Computed values

PtP2S6 in C2, electrons | HSE06 + spin-orbit coupling | Seebeck coefficient at 600 K and a carrier concentration of 1e+18 cm⁻³ -727 μV K⁻¹ | Seebeck coefficient at 600 K and a carrier concentration of 1e+19 cm⁻³ -529 μV K⁻¹ | Seebeck coefficient at 600 K and a carrier concentration of 1e+20 cm⁻³ -335 μV K⁻¹ | Seebeck coefficient at 600 K and a carrier concentration of 1e+21 cm⁻³ -154 μV K⁻¹
Bi2CaO6Sn in R3, no. 146, conduction electrons | HSE06 + spin-orbit coupling | Seebeck coefficient at 600 K and a carrier concentration of 1e+18 cm⁻³ -684 μV K⁻¹ | Seebeck coefficient at 600 K and a carrier concentration of 1e+19 cm⁻³ -486 μV K⁻¹ | Seebeck coefficient at 600 K and a carrier concentration of 1e+20 cm⁻³ -290 μV K⁻¹ | Seebeck coefficient at 600 K and a carrier concentration of 1e+21 cm⁻³ -110 μV K⁻¹
Al2GeO6Sr in C2/c, no. 15, positive charge carriers (holes) | HSE06 + spin-orbit coupling | Seebeck coefficient at 600 K and a carrier concentration of 1e+18 cm⁻³ 691 μV K⁻¹ | Seebeck coefficient at 600 K and a carrier concentration of 1e+19 cm⁻³ 493 μV K⁻¹ | Seebeck coefficient at 600 K and a carrier concentration of 1e+20 cm⁻³ 299 μV K⁻¹ | Seebeck coefficient at 600 K and a carrier concentration of 1e+21 cm⁻³ 130 μV K⁻¹
Cu3NaTe2 in R-3m, no. 166, conduction electrons | r2SCAN + spin-orbit coupling (remark: The undoped crystal's own electrons and holes change the coefficient by 10 μV/K or more up to 10¹⁸ per cm³ at 600 K and up to 10¹⁹ at 900 K, and the second set's often at heavier doping and lower temperature too. Those values hang on the gap, and on giving electrons and holes the same relaxation time. r2SCAN usually makes a gap too narrow. HSE06 gives these bands a gap of 0.79 eV) | Seebeck coefficient at 600 K and a carrier concentration of 1e+18 cm⁻³ -309 μV K⁻¹ | Seebeck coefficient at 600 K and a carrier concentration of 1e+19 cm⁻³ -164 μV K⁻¹ | Seebeck coefficient at 600 K and a carrier concentration of 1e+20 cm⁻³ -135 μV K⁻¹
Ag2La2O2SeTe in P4mm, no. 99, positive charge carriers (holes) | r2SCAN + spin-orbit coupling | Seebeck coefficient at 600 K and a carrier concentration of 1e+18 cm⁻³ 556 μV K⁻¹ | Seebeck coefficient at 600 K and a carrier concentration of 1e+19 cm⁻³ 361 μV K⁻¹ | Seebeck coefficient at 600 K and a carrier concentration of 1e+20 cm⁻³ 191 μV K⁻¹ | Seebeck coefficient at 600 K and a carrier concentration of 1e+21 cm⁻³ 91 μV K⁻¹
BaNiF6 in R-3m, holes | r2SCAN+U + spin-orbit coupling | Seebeck coefficient at 600 K and a carrier concentration of 1e+18 cm⁻³ 792 μV K⁻¹ | Seebeck coefficient at 600 K and a carrier concentration of 1e+19 cm⁻³ 594 μV K⁻¹ | Seebeck coefficient at 600 K and a carrier concentration of 1e+20 cm⁻³ 396 μV K⁻¹ | Seebeck coefficient at 600 K and a carrier concentration of 1e+21 cm⁻³ 210 μV K⁻¹
Bi2HfMgPd2 in I-42d, no. 122, positive charge carriers (holes) | r2SCAN + spin-orbit coupling (remark: The undoped crystal's own electrons and holes change the coefficient by 10 μV/K or more up to 10¹⁹ per cm³ at 300 K, up to 10²⁰ at 600 K and up to 10²⁰ at 900 K, and the second set's often at heavier doping and lower temperature too. Those values hang on the overlap, and on giving electrons and holes the same relaxation time. HSE06 gives these bands no gap) | Seebeck coefficient at 600 K and a carrier concentration of 1e+18 cm⁻³ 31 μV K⁻¹ | Seebeck coefficient at 600 K and a carrier concentration of 1e+19 cm⁻³ 45 μV K⁻¹ | Seebeck coefficient at 600 K and a carrier concentration of 1e+20 cm⁻³ 111 μV K⁻¹ | Seebeck coefficient at 600 K and a carrier concentration of 1e+21 cm⁻³ 65 μV K⁻¹
Ca3O8V2 in R-3m, no. 166, conduction electrons | r2SCAN + spin-orbit coupling | Seebeck coefficient at 600 K and a carrier concentration of 1e+18 cm⁻³ -771 μV K⁻¹ | Seebeck coefficient at 600 K and a carrier concentration of 1e+19 cm⁻³ -572 μV K⁻¹ | Seebeck coefficient at 600 K and a carrier concentration of 1e+20 cm⁻³ -374 μV K⁻¹ | Seebeck coefficient at 600 K and a carrier concentration of 1e+21 cm⁻³ -180 μV K⁻¹